Crystal	Symmetry	Functional	Result
cubic Ba2BiSbO6	-	MACE-MPA-0+D3(BJ) (machine-learned potential)	volume of the unit cell 644.6 Å³; number of atoms in the cell 40; volume per atom 16.11 Å³
cubic CuZnAs	No. 216	SevenNet-l3i5 (machine-learned potential)	volume of the unit cell 206.2 Å³; number of atoms in the cell 12